DFT results

Within r2SCAN, tetragonal ordered Hf₀.₅Zr₀.₅Co (space group P4/mmm) is found to have a NN Hf–Co separation of 2.74 Å and a NN Zr–Co separation of 2.78 Å.
Within r2SCAN, tetragonal Ni₅InP (space group P4/mmm) is found to have a NN Ni–P separation of 2.22 Å and a NN Ni–In separation of 2.58 Å.
BaRhIrSn2 (space group P4/nmm) was studied in r2SCAN, where its NN Rh–Sn separation equals 2.67 Å, its NN Ir–Sn separation equals 2.70 Å and its NN Ba–Rh separation equals 3.52 Å.
trigonal CsTbSnI₆ (space group P312) was studied in r2SCAN+rVV10, where its NN Tb–I separation equals 3.04 Å, its NN Sn–I separation equals 3.16 Å and its NN Cs–I separation equals 3.75 Å.
orthorhombic MgGaON (space group Pca2₁) was studied in r2SCAN, where its NN Ga–N separation equals 1.92 Å, its NN Ga–O separation equals 1.96 Å and its NN Mg–O separation equals 1.99 Å.
quadruple perovskite SmCu3Mn4O12 (space group Im-3) was studied in r2SCAN+U, where its NN Mn–O separation equals 1.93 Å, its NN Cu–O separation equals 1.95 Å and its NN Sm–O separation equals 2.54 Å.
Within r2SCAN, tetragonal CrAl₁₄ (space group P4₂/mnm) is found to have a shortest Al–Al bond length of 2.56 Å and a NN Cr–Al separation of 2.62 Å.
Within r2SCAN, monoclinic Ag₆In₂Al (space group C2/c) is found to have a NN Ag–Al separation of 2.74 Å and a NN Ag–In separation of 2.89 Å.
Within r2SCAN, tetragonal LiPt₄CdP (space group P4/mmm) is found to have a NN Pt–P separation of 2.43 Å and a NN Li–Cd separation of 2.77 Å.
Within r2SCAN, trigonal KScSnF₆ (space group P3) is found to have a NN Sc–F separation of 1.97 Å, a NN Sn–F separation of 2.22 Å and a NN K–F separation of 2.64 Å.
tetragonal Cs₃GaF₇ (space group P4/mbm) was studied in r2SCAN, where its NN Ga–F separation equals 1.88 Å and its NN Cs–F separation equals 2.98 Å.
Within r2SCAN, rhombohedral Sr₃Pd₈Bi (space group R3m) is found to have a shortest Pd–Pd bond length of 2.73 Å, a NN Pd–Bi separation of 2.92 Å and a NN Sr–Pd separation of 3.13 Å.
Na3Ag2Cl6 (space group R-3m) was studied in r2SCAN+rVV10, where its NN Ag–Cl separation equals 2.55 Å and its NN Na–Cl separation equals 2.77 Å.
Within r2SCAN, orthorhombic RuSi (space group Pnma) is found to have a NN Ru–Si separation of 2.44 Å.
monoclinic AgScSe₂ (space group Cm) was studied in r2SCAN, where its NN Ag–Se separation equals 2.66 Å and its NN Sc–Se separation equals 2.68 Å.
trigonal PbFePuO₆ (space group P3̄1c) was studied in r2SCAN+U, where its NN Pu–O separation equals 2.00 Å, its NN Fe–O separation equals 2.03 Å and its NN Pb–O separation equals 2.53 Å.
triclinic C₂₀H₂₄Cd₂Cl₄N₂O₄ (space group P1̄) was studied in r2SCAN+rVV10, where its NN N–H separation equals 1.03 Å, its NN H–C separation equals 1.08 Å, its NN C–O separation equals 1.26 Å, its shortest C–C bond length equals 1.37 Å, its NN Cd–O separation equals 2.31 Å and its NN Cd–Cl separation equals 2.56 Å.
Within r2SCAN+rVV10, trigonal BaCd₂P₂ (space group P3̄m1) is found to have a NN Cd–P separation of 2.66 Å and a NN Ba–P separation of 3.24 Å.
rhombohedral BiCrO₃ (space group R3c) was studied in r2SCAN+U, where its NN Cr–O separation equals 1.98 Å and its NN Bi–O separation equals 2.34 Å.
Within r2SCAN, orthorhombic SrRh₂Zn₃ (space group Cmcm) is found to have a NN Rh–Zn separation of 2.50 Å and a NN Sr–Zn separation of 3.09 Å.
Within r2SCAN+rVV10, SnN2I2 (space group C2/m) is found to have a shortest N–N bond length of 1.09 Å and a NN Sn–I separation of 3.18 Å.
Rh2ZrGa (space group Fm-3m) was studied in r2SCAN, where its NN Rh–Ga separation equals 2.72 Å and its NN Rh–Zr separation equals 2.72 Å.
tetragonal NiRh₂Pt (space group I4/mmm) was studied in r2SCAN, where its NN Ni–Pt separation equals 2.66 Å and its shortest Rh–Rh bond length equals 2.66 Å.
SrAgSb (space group P-62m) was studied in r2SCAN+rVV10, where its NN Ag–Sb separation equals 2.98 Å and its NN Sr–Sb separation equals 3.26 Å.